Simulation summary

## sinoite (N2OSi2), silicon–nitrogen divacancy (V(Si)–V(N))
hybrid DFT (HSE06) results
remark: v_N–v_Si(-3) can rearrange into a lower defect; v_N–v_Si(-3) may not be converged; v_N–v_Si can rearrange into a lower defect
total magnetisation (charge state -3): 0 Bohr magnetons